compound & symmetry & theory & Fröhlich effective mass for holes [m_e] & Fröhlich-model mass m* of conduction electrons [m_e] \\
\hline
Ba3Ge2B6O16 & P-1 & r²SCAN & 5.9 & 0.66 \\